At the revPBE+D3 level, zinc-blende ZnSe (F$\bar{4}$3m) shows a unit cell volume of 179.0 Å³ and a number of formula units Z of 4. At the LDA level, C4 Ge2 Si5 Zr1 (R3) shows a unit cell volume (hexagonal axes, Z = 3) of 487.8 Å³ and a volume per atom of 13.55 Å³. According to SevenNet-l3i5 (machine-learned potential), F6 Hg1 Na3 (R3) has a unit-cell volume (hexagonal axes) of 450.3 Å³, a number of formula units Z of 3 and a volume per atom of 15.01 Å³. According to r2SCAN+rVV10, K3BaNb4O12 (Im-3m) has a volume of the conventional unit cell of 517.6 Å³ and a number of formula units Z of 2. According to r2SCAN+rVV10, Mo$_2$N (dimolybdenum nitride) (P$\bar{3}$1m) has a cell volume V (Z = 3) of 109.0 Å³ and a volume per atom of 12.11 Å³. At the r2SCAN+SOC level, C1 La2 Ni1 Zn1 (P4/mmm) shows a unit cell volume of 105.6 Å³ and a number of formula units Z of 1. According to r2SCANh, SiC (silicon carbide) (P6$_3$/mmc) has a unit-cell volume (Z = 4) of 86.96 Å³. According to HISS, Cd1 Te2 Zn1 (P$\bar{4}$m2) has a cell volume V (8 atoms) of 252.1 Å³ and a volume per atom of 31.52 Å³.